Calculated properties

We ran r2SCAN on LaAgAu4Ga2 [R-3m] and found that its conventional cell volume (hexagonal axes) is 482.4 Å³ and its number of atoms in the cell is 24.
When Li2Ni3TaO8 [R-3m] is calculated with PBE+U, the unit cell volume (hexagonal axes, 42 atoms) is 445.2 Å³ and the volume per atom is 10.60 Å³.
We ran HSE06 on CdZnSe2 [I-42d] and found that its unit cell volume (16 atoms) is 414.3 Å³.
When CrCu3 [I4/mmm] is calculated with mBEEF, the volume of the conventional unit cell is 98.44 Å³ and the number of atoms in the cell is 8.
We ran HSE06 on Ag2B2TeSe3 [C2] and found that its unit cell volume is 323.0 Å³, its number of formula units Z is 2 and its volume per atom is 20.19 Å³.
We ran HISS on KAuO [I4/mmm] and found that its unit cell volume is 525.5 Å³ and its number of formula units Z is 8.
When CoMn [Pm-3m] is calculated with MACE-MPA-0 (machine-learned potential), the cell volume V is 23.76 Å³ and the number of atoms in the cell is 2.
We ran r²SCAN+rVV10 on AgW19Te6Se32 [R3] and found that its unit cell volume (hexagonal axes) is 3917 Å³ and its number of atoms in the cell is 174.
When In2Al4P3Bi3 [P3m1] is calculated with r2SCAN, the unit cell volume is 332.6 Å³ and the number of atoms in the cell is 12.
When Y4C7 [P21/c] is calculated with r2SCAN, the unit-cell volume is 636.7 Å³, the number of atoms in the cell is 44 and the volume per atom is 14.47 Å³.
When Cs4ZnBeSn2Te8 [P4_2/nnm] is calculated with r²SCAN+rVV10, the conventional cell volume (Z = 2) is 1186 Å³ and the volume per atom is 37.06 Å³.
We ran LDA on KGaTe2 [I-42d] and found that its volume of the conventional unit cell (16 atoms) is 531.5 Å³.
When TiSnSi2O8 [Immm] is calculated with SevenNet-0 (machine-learned potential), the unit-cell volume is 233.5 Å³ and the number of formula units Z is 2.
We ran r2SCAN on Sc4AuZn3 [P4/mmm] and found that its unit cell volume is 149.4 Å³ and its number of atoms in the cell is 8.
When CsCl-type InRh [Pm-3m] is calculated with LDA, the conventional cell volume is 31.74 Å³ and the number of formula units Z is 1.
We ran PBEsol on MgCdPb2N4 [I-4] and found that its conventional cell volume is 254.9 Å³ and its number of formula units Z is 2.
When ScFeAl2O6 [P-3m1] is calculated with PBEsol (remark: not the ground state), the cell volume is 100.7 Å³, the number of atoms in the cell is 10 and the volume per atom is 10.07 Å³.
When KNa3S4 [P-6m2] is calculated with r2SCAN, the unit cell volume is 192.6 Å³ and the number of formula units Z is 1.
We ran r2SCAN on Hf5TiRh8In2 [P2/m] and found that its conventional cell volume is 269.3 Å³ and its number of formula units Z is 1.
When Zn4Be6Ge3Si7N20 [Pc] is calculated with HSE06, the unit cell volume is 748.8 Å³ and the number of atoms in the cell is 80.
When Cu3PSe4 [I-42m] is calculated with HSEsol, the unit cell volume (Z = 2) is 320.0 Å³ and the volume per atom is 20.00 Å³.
When MgHg2Se2Te [Imm2] is calculated with SCAN0, the volume of the conventional unit cell (12 atoms) is 355.9 Å³.
We ran PET-OMAD-S+D3(BJ) (machine-learned potential) on Al2Ga2TeSeS2 [Cm] and found that its volume of the unit cell is 368.9 Å³, its number of atoms in the cell is 16 and its volume per atom is 23.06 Å³.
When In2VFCl4 [P4/mmm] is calculated with PBEsol, the cell volume V is 200.1 Å³ and the number of formula units Z is 1.